Computed values

We ran HSE06 hybrid DFT on europium uranium fluoride (Eu2UF8) (space group I4/mmm) and found that its sizes of the largest moments within atomic spheres (Eu) is 6.67 μB and its sizes of the largest moments within atomic spheres (U) is 2.01 μB.

When Gd2ZnFeO6 (space group R-3) is calculated with HSE06 hybrid DFT, the sizes of the largest moments within atomic spheres (Gd) is 6.88 μB and the sizes of the largest moments within atomic spheres (Fe) is 3.62 μB.

When NbO2 (niobium dioxide) (space group P2_1/c) is calculated with HSE06 hybrid DFT, the sizes of the largest moments within atomic spheres (Nb) is 0.40 μB.

We ran HSE06 hybrid DFT on Pa2Br8F (space group Immm) and found that its sizes of the largest moments within atomic spheres (Pa) is 0.82 μB.

When Na2OsO5(O2) (space group P21) is calculated with HSE06 hybrid DFT, the sizes of the largest moments within atomic spheres (O) is 0.57 μB.

We ran HSE06 hybrid DFT on PdO2Cl2 (space group P-1) and found that its sizes of the largest moments within atomic spheres (O) is 0.57 μB.

We ran HSE06 hybrid DFT on TlFe3C4O12 (space group C2) and found that its sizes of the largest moments within atomic spheres (Fe) is 4.05 μB.

We ran HSE06 hybrid DFT on rubidium sodium cobalt chloride (Rb3NaCo2Cl8) (space group P-3m1) and found that its sizes of the largest moments within atomic spheres (Co) is 2.58 μB.

We ran HSE06 hybrid DFT on NaCoPO4 (sodium cobalt phosphate) (space group P2_1/c) and found that its sizes of the largest moments within atomic spheres (Co) is 2.53 μB.

When V6O5F19 (space group P1) is calculated with HSE06 hybrid DFT, the sizes of the largest moments within atomic spheres (V) is 0.74 μB.

When rubidium calcium manganese bromide (Rb3CaMn2Br9) (space group P-3m1) is calculated with HSE06 hybrid DFT, the sizes of the largest moments within atomic spheres (Mn) is 4.52 μB.

We ran HSE06 hybrid DFT on Co3(PO4)2·H2O (space group P2_1/c) and found that its sizes of the largest moments within atomic spheres (Co) is 2.64 μB.

We ran HSE06 hybrid DFT on magnesium nickel iridium oxide (Mg2NiIrO6) (space group P2_1/c) and found that its sizes of the largest moments within atomic spheres (Ni) is 1.59 μB, its sizes of the largest moments within atomic spheres (Ir) is 1.16 μB and its sizes of the largest moments within atomic spheres (O) is 0.19 μB.

When K3SrCe2O6 (space group C2/m) is calculated with HSE06 hybrid DFT, the sizes of the largest moments within atomic spheres (Ce) is 0.87 μB.

When MnP4O12 (space group C2/c) is calculated with HSE06 hybrid DFT, the sizes of the largest moments within atomic spheres (Mn) is 2.60 μB.

When rubidium tungsten molybdenum nitride (Rb2WMoN4) (space group I-4) is calculated with HSE06 hybrid DFT, the sizes of the largest moments within atomic spheres (Mo) is 0.14 μB.

We ran HSE06 hybrid DFT on BaCoSe2O6 (space group C2/c) and found that its sizes of the largest moments within atomic spheres (Co) is 2.55 μB.

When K4Ac3CdO8 (space group C2/m) is calculated with HSE06 hybrid DFT, the sizes of the largest moments within atomic spheres (O) is 0.25 μB.

When Cs3KTc2O8 (space group C2/m) is calculated with HSE06 hybrid DFT, the sizes of the largest moments within atomic spheres (Tc) is 0.42 μB.

We ran HSE06 hybrid DFT on PaHSI (space group R3m) and found that its sizes of the largest moments within atomic spheres (Pa) is 0.78 μB.

We ran HSE06 hybrid DFT on NiSr2SbO6 (space group I4/m) and found that its sizes of the largest moments within atomic spheres (Ni) is 1.00 μB.

When manganese tungsten molybdenum oxide (MnWMoO6) (space group Pc) is calculated with HSE06 hybrid DFT, the sizes of the largest moments within atomic spheres (Mn) is 4.15 μB and the sizes of the largest moments within atomic spheres (Mo) is 1.00 μB.

When strontium lanthanum fluoride (Sr2LaF8) (space group Immm) is calculated with HSE06 hybrid DFT, the sizes of the largest moments within atomic spheres (F) is 0.46 μB.

We ran HSE06 hybrid DFT on strontium bismuth platinum oxide (Sr4BiPt4O11) (space group P-1) and found that its sizes of the largest moments within atomic spheres (Pt) is 0.36 μB and its sizes of the largest moments within atomic spheres (O) is 0.13 μB.

We ran HSE06 hybrid DFT on Ca2CoScO6 (space group P21/c) and found that its sizes of the largest moments within atomic spheres (Co) is 1.78 μB.

We ran HSE06 hybrid DFT on Fe2Li2SiO6 (space group C222) and found that its sizes of the largest moments within atomic spheres (Fe) is 3.79 μB and its sizes of the largest moments within atomic spheres (O) is 0.11 μB.

When Ca3Cu2NiP4O16 (space group P2_1) is calculated with HSE06 hybrid DFT, the sizes of the largest moments within atomic spheres (Ni) is 1.72 μB and the sizes of the largest moments within atomic spheres (Cu) is 0.78 μB.

We ran HSE06 hybrid DFT on CaFe2O2(PO4)2 (space group Fddd) and found that its sizes of the largest moments within atomic spheres (Fe) is 3.69 μB and its sizes of the largest moments within atomic spheres (O) is 0.28 μB.

We ran HSE06 hybrid DFT on Ra2LaWO6 (space group R-3m) and found that its sizes of the largest moments within atomic spheres (W) is 0.41 μB.

We ran HSE06 hybrid DFT on Na2Fe(PO4)F (space group Pbcn) and found that its sizes of the largest moments within atomic spheres (Fe) is 3.45 μB.

We ran HSE06 hybrid DFT on cerium protactinium nitride (CePa4N5) (space group R-3m) and found that its sizes of the largest moments within atomic spheres (Ce) is 0.85 μB.

We ran HSE06 hybrid DFT on TcCl3 (technetium trichloride) (space group C2/m) and found that its sizes of the largest moments within atomic spheres (Tc) is 0.84 μB.